First-principles data

hexagonal SiN (space group P6$_3$/mmc) by HSE06+D3 → volume of the conventional unit cell (8 atoms) 89.28 Å³, volume per atom 11.16 Å³
hexagonal InHgY (space group P$\bar{6}$2m) by r2SCAN → volume of the conventional unit cell (Z = 3) 221.4 Å³, volume per atom 24.60 Å³
HfTiO4 (space group R3) by r2SCAN → volume of the conventional unit cell (hexagonal axes) 640.4 Å³, number of atoms in the cell 54
rhombohedral PdH (space group R3m) by r2SCAN → volume of the conventional unit cell (hexagonal axes) 52.38 Å³, number of formula units Z 3
trigonal BiGaCsH (space group P3m1) by r2SCAN+rVV10 → volume of the conventional unit cell (Z = 1) 117.0 Å³
rhombohedral CdHg (space group R$\bar{3}$m) by SevenNet-0 (machine-learned potential) → volume of the conventional unit cell (hexagonal axes) 150.5 Å³, number of formula units Z 3
PtGeSi (space group P4/nmm) by r2SCAN → volume of the conventional unit cell (Z = 2) 102.4 Å³
orthorhombic Ni$_2$KF$_7$ (space group Cmmm) by PBE+U → volume of the conventional unit cell (20 atoms) 248.0 Å³
monoclinic Ge$_5$Sb$_2$Se$_8$ (space group Cm) by r2SCAN+rVV10 → volume of the conventional unit cell 723.9 Å³, number of atoms in the cell 30, volume per atom 24.13 Å³
Zr4Zn2O (space group C2/m) by r2SCAN → volume of the conventional unit cell (Z = 2) 245.7 Å³
monoclinic Au$_4$Cd$_4$Ti$_5$Zr$_3$ (space group Pm) by PET-OMat-S (machine-learned potential) → volume of the conventional unit cell 308.2 Å³, number of atoms in the cell 16
SrSnO3 (space group P3m1) by PBE → volume of the conventional unit cell (Z = 1) 71.22 Å³
rhombohedral Al$_3$Ga$_2$Li$_5$O$_{10}$ (space group R3m) by r2SCAN → volume of the conventional unit cell (hexagonal axes, 60 atoms) 502.2 Å³
bct In by PBEsol, at 300 K with vibrations, on the crystal relaxed again in that → volume of the conventional unit cell 52.48 Å³, number of atoms in the cell 2, volume per atom 26.24 Å³
Pt2SeS3 (space group P-3m1) by rVV10 → volume of the conventional unit cell 238.8 Å³, number of atoms in the cell 12
CoO(OH) (space group R3m) by r2SCAN+U → volume of the conventional unit cell (hexagonal axes) 92.40 Å³, number of atoms in the cell 12
trigonal Hg$_3$Se$_2$Te (space group P31m) by PET-OMAD-S (machine-learned potential) → volume of the conventional unit cell 368.7 Å³, number of formula units Z 2, volume per atom 30.72 Å³
tetragonal Al$_2$BiS$_4$ (space group P4/nnc) by r2SCAN → volume of the conventional unit cell 693.6 Å³, number of formula units Z 4
Rb6ZnTl6Ge6 (space group R-3) by PBEsol → volume of the conventional unit cell (hexagonal axes) 1883 Å³, number of atoms in the cell 57
rhombohedral CoLa$_2$Ba$_2$Te$_2$O$_{12}$ (space group R$\bar{3}$) by HSE06 → volume of the conventional unit cell (hexagonal axes, Z = 3) 784.3 Å³
monoclinic MnLiO$_3$ (space group C2/m) by r2SCAN+U → volume of the conventional unit cell 201.4 Å³, number of formula units Z 4
orthorhombic Cd$_3$BeSe$_2$Te$_2$ (space group Cmm2) by LDA → volume of the conventional unit cell 430.0 Å³, number of formula units Z 2
orthorhombic SnZrSe$_3$ (space group Pnma) by HSE06+D3 → volume of the conventional unit cell 504.6 Å³, number of atoms in the cell 20
cubic CsPbBr3 (space group Pm-3m) by PET-OMat-S+D3(BJ) (machine-learned potential) → volume of the conventional unit cell 208.2 Å³, number of formula units Z 1